Computed values

| crystal | space group | method | remark | result |
|---|---|---|---|---|
| AlAu4Ca2GaMg2 | C222 | DFT-PBEsol | - | softest optical mode frequency at q = 0 (negative if unstable) 42.48 cm^-1 |
| NbS5SeSn2 | P3m1 | TM | - | D(E) averaged from about 0.2 eV below to about 0.2 eV above E_F 0.272 states/eV per atom |
| Sr3Al2As3P | C2 | DFT-HSE06 | - | calculated band-gap energy 1.88 eV |
| AlHfPt | P-62c | DFT-r2SCAN | - | electronic density of states N(E_F) with SO coupling 0.40 per eV per atom; atomisation energy per atom including spin-orbit effects 6.05 eV/atom |
| Rb2ZnGeS4 | I-42m | optB86b-vdW | - | volume per atom 24.8 Å³ per atom |
| AgSSeY | Cmm2 | DFT-r2SCAN | - | hull distance 21 meV per atom; cohesion energy 4.61 eV/atom; calculated density 5.51 g/cm³ |
| GaGe4Ni11O24Si2 | P-3m1 | DFT-r2SCAN | the magnetic order is undecided | maximum local moment m_max 1.64 μ_B; volume magnetization μ_0M 0.60 T; absolute value of the spin polarization at E_F 94 %; energy of the lowest non-ferromagnetic order relative to the ferromagnetic state 0.0 meV per magnetic atom |
| Ga3NiRh2Ti3 | P-62m | DFT-r2SCAN | - | σ_abs/V for a small spherical nanoparticle in water at λ = 400–700 nm 10 μm²/μm³; σ_abs/V for a small spherical nanoparticle in water at λ = 700–1350 nm 3.2 μm²/μm³ |
| BeCa3N2O | P4/mmm | SevenNet-0 (machine-learned potential) | - | softest optical mode frequency at q = 0 (negative if unstable) 116.4 cm^-1 |
| NbPd2Au | Pmmn | DFT-r2SCAN | - | perceptual lightness L* 80; colour parameter a* 0.00; CIELAB b* (+ yellow, − blue) 2; C* (CIELAB color) 2 |
| Co2(AsO4)Cl | P21/m | r²SCAN+U | - | splitting between the top valence band and the next same-spin band 0.00 eV |
| GeMgPt | F-43m | DFT-r2SCAN | - | bulk modulus 110 GPa |